* MgScCu2Ga2 (11-20) surface (P-3m1, No. 164), 8.5 Å slab: r2SCAN+D3(BJ) work function 4.21 eV